First-principles data

Pb₂MnSe₂Te (P3m1, no. 156) was studied in WC, where its largest spin moment on one atom equals 4.547 μB.

Within PBE+U, LiCrOF₃ (P2₁, no. 4) is found to have a largest spin moment on one atom of 2.290 μB.

Within PBE+U, EuMn2Zn10 (Cmcm) is found to have a largest spin moment on one atom of 6.720 μB.

α-MoCl3 (C2/m) was studied in DFT-PBE, where its largest spin moment on one atom equals 1.622 μB.